Calculated properties

crystal & space group & system & theory & energy relative to the unstrained cell [meV/atom] & uniaxial stress, positive in tension [GPa] \\
\hline
Pt8SeS7 & P1 & -0.8% uniaxial strain along [010] & r²SCAN & 0.504 & -1.122 \\
ZnPbF6 & No. 148 & +3% axial strain along [1-100] at fixed cross-section & PBEsol & 1.550 & 1.145 \\